| formula | space group | theory | remark | result |
|---|---|---|---|---|
| NaBaP | P-62m | r2SCAN+rVV10 | - | cell volume V 252.5 Å³; number of formula units Z 3 |
| c-boron monophosphide | - | GGA-PBEsol | - | unit-cell volume 92.41 Å³; number of formula units Z 4 |
| TaAu3 | Pmmn | PET-OMat-S (machine-learned potential) | - | conventional cell volume 141.4 Å³; number of atoms in the cell 8 |
| RbNbCl6 | R-3 | HSE | - | unit cell volume (hexagonal axes, 24 atoms) 733.2 Å³ |
| Nb3TeI7 | P3m1 | rVV10 | - | volume of the conventional unit cell (11 atoms) 361.3 Å³ |
| MgZn4Se5 | I-4 | GGA-PBEsol | - | unit cell volume 461.7 Å³; number of formula units Z 2; volume per atom 23.08 Å³ |
| BaIrO3 | P63/mmc | r2SCAN+rVV10 | - | unit-cell volume (Z = 2) 144.2 Å³ |
| RhSn2 | Fm-3m | HSE | - | cell volume V 253.0 Å³; number of atoms in the cell 12 |
| Ba3SnO | P6_3/mmc | r2SCAN+rVV10 | - | unit-cell volume 322.3 Å³; number of formula units Z 2; volume per atom 32.23 Å³ |
| BaIr2BAs | I4mm | HSEsol | - | unit cell volume (Z = 2) 187.1 Å³ |
| Al4HfZrC5 | R3m | GGA-PBEsol | - | unit cell volume (hexagonal axes) 389.2 Å³; number of atoms in the cell 33; volume per atom 11.80 Å³ |
| Zr6RuInSi | P-6 | r²SCAN | - | unit cell volume (9 atoms) 187.8 Å³ |
| P3-type NaVS2 | - | PET-OMat-S (machine-learned potential) | not the ground state | conventional cell volume (hexagonal axes) 220.6 Å³; number of formula units Z 3; volume per atom 18.38 Å³ |
| Sm2GeO2(BO3)2 | C2/c | r²SCAN | - | unit cell volume (Z = 4) 620.4 Å³ |
| CsNa2Sn2Cl7 | Fmm2 | r²SCAN | - | cell volume V (Z = 4) 1461 Å³ |
| CsCdAs | Cmcm | r2SCAN+rVV10 | - | unit-cell volume 394.2 Å³; number of formula units Z 4; volume per atom 32.85 Å³ |
| Fe8Pt4NiPd | Amm2 | GGA-PBEsol | - | unit cell volume 352.1 Å³; number of atoms in the cell 28; volume per atom 12.58 Å³ |
| Cu6TiWSe8 | F-43m | r²SCAN | - | unit cell volume 1395 Å³; number of atoms in the cell 64; volume per atom 21.80 Å³ |
| MnFeCo4Ni4 | Pmm2 | HSE | doubtful: it relaxed to a cell whose proportions differ from the given one's by over 8% | unit cell volume (Z = 1) 120.1 Å³; volume per atom 12.01 Å³ |
| ScPdCu2Ni2 | Imm2 | SCAN+rVV10 | - | unit cell volume (Z = 2) 152.5 Å³; volume per atom 12.71 Å³ |
| MgSnF6 | Fm-3m | GGA-PBEsol | - | cell volume V (32 atoms) 495.2 Å³ |
| CaSnS2 | P4/mmm | PET-OMat-S+D3(BJ) (machine-learned potential) | - | unit-cell volume (Z = 1) 93.65 Å³; volume per atom 23.41 Å³ |
| CaPbHfTiO6 | Pm | MACE-MPA-0 (machine-learned potential) | - | conventional cell volume 134.5 Å³; number of atoms in the cell 10; volume per atom 13.45 Å³ |
| HgZn2SSe2 | Cm | GGA-PBEsol | - | unit cell volume 277.4 Å³; number of atoms in the cell 12 |
| Be4Se3S | P3m1 | HSE | - | unit-cell volume (8 atoms) 131.0 Å³ |
| PdCuCoSn | P3m1 | GGA-PBEsol | - | unit cell volume (4 atoms) 63.38 Å³; volume per atom 15.84 Å³ |
| Zr3Zn | Pm-3n | r2SCAN-L | - | unit cell volume (8 atoms) 165.8 Å³ |
| Ba(SCN)2 | C2/c | r²SCAN | - | cell volume 611.5 Å³; number of atoms in the cell 28 |
| BaCF | C2/m | GGA-PBEsol | - | volume of the conventional unit cell 249.5 Å³; number of atoms in the cell 12 |
| RbPrSe4 | C2 | r2SCAN+rVV10 | - | unit cell volume 370.4 Å³; number of atoms in the cell 12 |
| TiIn3 | I4/mmm | optB86b-vdW | - | unit cell volume 168.2 Å³; number of formula units Z 2 |
| titanous fluoride | Pm-3m | LDA | doubtful: the cell isn't fully relaxed | conventional cell volume (Z = 1) 56.69 Å³ |